Ag2ScNaCl6 in R3 by HSE -> volume of the conventional unit cell (hexagonal axes) 737.1 Å³, number of formula units Z 3
PbSnTe2 in P4/mmm by GGA-PBEsol -> unit cell volume 128.8 Å³, number of atoms in the cell 4
TaZrC2 in P4/mmm by MACE-MPA-0 (machine-learned potential) -> volume of the conventional unit cell (Z = 1) 48.20 Å³
CaSr2Se3 in P-3m1 by OFR2 -> unit-cell volume (6 atoms) 169.8 Å³, volume per atom 28.30 Å³
L12 Rh3Zr by revPBE -> cell volume (Z = 1) 62.72 Å³
MoSnBaO6 in C2/m by r²SCAN -> unit cell volume (36 atoms) 720.4 Å³, volume per atom 20.01 Å³
Au3PdBa2 in Pmm2 by r²SCAN -> volume of the conventional unit cell 167.3 Å³, number of atoms in the cell 6
TiCd2O4 in C2/m by r2SCAN+rVV10 -> cell volume (14 atoms) 165.7 Å³
Fe2P2N3Br3 in P1 by rVV10 -> unit cell volume (Z = 1) 204.7 Å³
C54 TiGe2 in Fddd by r²SCAN -> volume of the conventional unit cell 380.0 Å³, number of formula units Z 8, volume per atom 15.83 Å³
Ga3N2P in R3 by r²SCAN -> unit cell volume (hexagonal axes) 507.4 Å³, number of formula units Z 6
Cs3SbO3 in P213 by r2SCAN+rVV10 -> unit cell volume (Z = 4) 748.7 Å³, volume per atom 26.74 Å³
AuCu3I6 in C2/m by r2SCAN+rVV10 -> cell volume (40 atoms) 1222 Å³
Al2La2O2Se3S in Pmc21 by SevenNet-0 (machine-learned potential) -> unit-cell volume (Z = 2) 398.9 Å³
Al3P2As in Pmn21 by GFN1-xTB (tight binding) -> conventional cell volume 257.5 Å³, number of formula units Z 2
Al5Mo4Ir in P4/mmm by GGA-PBEsol -> conventional cell volume (Z = 1) 147.7 Å³
NaNO2 in Imm2 by MACE-MPA-0 (machine-learned potential) -> unit cell volume (Z = 2) 112.3 Å³
HfSe2 in Pa-3 by rev-vdW-DF2 -> volume of the conventional unit cell (12 atoms) 282.9 Å³, volume per atom 23.58 Å³
HfNa2P2 in P-3m1 by r²SCAN -> volume of the unit cell (5 atoms) 104.8 Å³
AuV3C2 in C2/m by r²SCAN -> unit cell volume 825.8 Å³, number of atoms in the cell 72
Al8PAs6Sb in Pmm2 by GGA-PBEsol -> unit-cell volume 373.2 Å³, number of formula units Z 1
InBe2AgTe4 in I-4 by r2SCAN+rVV10 -> cell volume (Z = 2) 435.8 Å³, volume per atom 27.24 Å³
FeCuBaSe3 in Ama2 by r²SCAN -> cell volume 601.4 Å³, number of atoms in the cell 24
NbRu in P4/mmm by GGA-PBE -> volume of the conventional unit cell (2 atoms) 32.24 Å³